Computed values

Rb$_{3}$BAs$_{2}$ (C2/c), temp. 300 K / r²SCAN+rVV10 / lattice thermal conductivity 0.61 W/(m K) / isotopically pure lattice thermal conductivity 0.61 W/(m K) / lattice thermal conductivity in 100 nm grains 0.53 W/(m K) / lattice thermal diffusivity 0.55 mm²/s / isochoric heat capacity 1.12 MJ/(m³ K) / heat capacity weighted anharmonic linewidth percent of frequency 4.3
zinc chromium nitride (ZnCrN$_{2}$) (Pna2$_{1}$), (010) slab, top layer ZnCrN$_{2}$, then ZnCrN$_{2}$ and N / r²SCAN / moment within spheres of topmost atoms (Cr) 1.70 μB
silver copper neptunium sulfide (Ag$_{2}$Cu$_{2}$NpS$_{4}$) (C2/m) / r²SCAN / net moment 0.00 μB per atom
Sr-Au-Mg-Sn compound SrAu$_{2}$MgSn (I$\bar{4}$m2) / GGA-PBEsol / density of states within about 0.2 eV of the Fermi level 0.558 states/eV per atom / shear modulus (Hill average) 18.53 GPa / Young's modulus (Hill average) 50.92 GPa / elastic constant C11 78.09 GPa / elastic constant C12 57.02 GPa / elastic constant C13 61.09 GPa
La-Ag-Al-Pb compound LaAg$_{2}$AlPb (I4mm), I4mm-type order, 100% pairs of dissimilar atoms / GGA-PBEsol / volume 22.9 Å³ per atom
chalcopyrite ZnSnP$_{2}$ / AMSET without the carriers' screening of phonons (r²SCAN's bands fitted to HSE06's, with spin-orbit coupling) / share of polar phonons in the pure crystal's scattering of holes at 900 K 85 % / ratio of the best axis's peak power factor with holes at 900 K by AMSET to the worst axis's at that doping 1.1 / peak power factor with holes at 900 K by AMSET along the best axis 70.6 μW/(cm K²) / conductivity with 10¹⁹ holes per cm³ at 900 K by AMSET 68 S/cm / mobility with 10¹⁹ holes per cm³ at 900 K by AMSET 42 cm²/(V s)
gadolinium aluminum vanadium sulfide (Gd$_{3}$AlVS$_{7}$) (P6$_{3}$), temp. 600 K / r²SCAN / lattice thermal conductivity (a) 0.87 W/(m K) / lattice thermal conductivity (b) 0.87 W/(m K) / lattice thermal conductivity (c) 1.5 W/(m K)
Na3AcPu2S6 (C2/m) / r²SCAN / largest spin moment within a sphere 4.75 μB
copper vanadium oxide (CuV$_{3}$O$_{8}$) (C2/m), +1% biaxial strain parallel to (010) / DFT-LDA / density of states within about 0.4 eV of the Fermi level 0.544 states/eV per atom / largest spin moment on one atom 0.000 μB
silver copper indium telluride (AgCuIn$_{2}$Te$_{4}$) (I$\bar{4}$2m), (100) slab, film 12.6 angstroms in thickness / r²SCAN / theoretical band gap 0.49 eV
YAgAu (I4mm) / r²SCAN / field gradient Vzz (Y) 0.39 ×10²¹ V/m² / field gradient's asymmetry (Y) 0.00 / field gradient Vzz (Ag) -2.14 ×10²¹ V/m² / field gradient's asymmetry (Ag) 0.00
Li$_{3}$MnAsO$_{6}$ (C2) / r²SCAN+U / mean electron mass 9.40 electron masses
Ca-La-Zn compound CaLa$_{3}$Zn$_{4}$ (P4/mmm) / r²SCAN / log moment slope with log volume 1.47 / hydrostatic bulk modulus 46.0 GPa
Ca2La3Ge3 (P63/mcm) / r²SCAN / field gradient Vzz (Ca) 0.12 ×10²¹ V/m² / field gradient's asymmetry (Ca) 0.12 / quadrupole coupling size (Ca) 0.117 MHz / highest NQR line (Ca) 0.025 MHz / field gradient Vzz (La) -8.25 ×10²¹ V/m² / field gradient's asymmetry (La) 0.50
hafnium aluminum nitride (Hf$_{6}$Al$_{2}$N) (Fm$\bar{3}$m) / r²SCAN / reflectance (450 nm) 51 % / reflectance (550 nm) 45 % / reflectance (633 nm) 54 % / reflectance (650 nm) 54 %
lanthanum nickel tin nitride (La$_{2}$NiSnN) (P2$_{1}$/m) / r²SCAN / absorption of a small sphere in water (400 to 700 nm) 17 μm²/μm³ / absorption of a small sphere in water (700 to 1350 nm) 7.4 μm²/μm³
GaSnSb (P-3m1) / SevenNet-l3i5 (machine-learned potential) / bulk modulus 30 GPa
AlP(110)/ZrOS(100) stack, fit 2 / r²SCAN+rVV10 / work of separation 1.41 J/m² / shortest distance across 1.87 Å
ErO(OH) (P2$_{1}$/m) / r²SCAN (remark: 4f levels left out) / gap slope with pressure 27.6 meV/GPa / theoretical gap slope with log volume -3.48 eV / theoretical least direct gap slope with log volume -3.52 eV / hydrostatic bulk modulus 126 GPa
zinc cobalt aluminum oxide (Zn$_{3}$Co$_{2}$Al$_{4}$O$_{12}$) (C2/m) / r²SCAN+U shifted to the HSE06 gap / onset of direct absorption at 1 per μm 4.60 eV / theoretical onset above band gap 0.19 eV / onset of direct absorption at 10 per μm 4.97 eV / direct absorption at 589 nm 0.00 per μm / efficiency of an ideal solar cell 0.5 μm thick by direct absorption 0.0 %
La2InGaO6 (R-3) / r²SCAN / mean electron mass 0.53 electron masses
V-Mn-Ru compound V$_{2}$MnRu$_{3}$ (P4/mmm) / r²SCAN / net moment 0.00 μB per atom
chromium tantalum oxide (CrTa$_{2}$O$_{6}$) (P4$_{2}$/mnm), (110) slab, top layer 3 O, then Cr$_{2}$Ta$_{4}$O$_{6}$, from the bulk band edges / r²SCAN / surface ionization energy 4.54 eV
strontium lanthanum nickel nitride (SrLa$_{3}$Ni$_{2}$N$_{4}$) (Amm2) / GGA-PBEsol / largest atomic moment 0.33 μB / magnetisation 0.00 T / size of the spin polarisation at Fermi level 0.00 % / lead of parallel spins over the best other order -7 meV per magnetic atom
Rh2Te6O15 (R-3) / HSE06+D3 / theoretical least direct gap 2.03 eV / density 6.48 g/cm³ / energy above competing phases 87 meV/atom
hafnium titanium oxide (HfTi$_{3}$O$_{8}$) (P$\bar{1}$) / r²SCAN / field gradient Vzz (Hf) 11.1 ×10²¹ V/m² / field gradient's asymmetry (Hf) 0.20 / quadrupole coupling size (Hf) 902 MHz / highest NQR line (Hf) 192 MHz
SrSn$_{2}$Br$_{6}$·5H$_{2}$O (C2/c) / r²SCAN+SOC / valence spin splitting 0.00 meV / valence spin splitting coefficient α 0.00 eV Å / conduction spin splitting 0.00 meV / conduction spin splitting coefficient α 0.00 eV Å
InGa5Al (P4/mmm) / r²SCAN / volume 19.5 Å³ per atom
Sr$_{2}$NiTeO$_{6}$ (I4/m) / r²SCAN+U / energy of formation -2.23 eV per atom
Ge$_{2}$TeSe$_{4}$S$_{2}$ (C2) / r²SCAN+rVV10 / density of states within about 0.2 eV of the Fermi level 0.079 states/eV per atom
Ag-Au-Zn compound AgAu$_{4}$Zn$_{3}$ (I4/mmm) / r²SCAN / colour CIELAB (L*) 89 / colour CIELAB (a*) 2 / colour CIELAB (b*) 6 / colour CIELAB (C*) 6
zinc hafnium nitride (ZnHfN$_{2}$) (I$\bar{4}$2d) / HSE / theoretical least direct gap 3.81 eV / theoretical band gap with spin-orbit coupling 3.24 eV / theoretical least direct gap with spin-orbit coupling 3.67 eV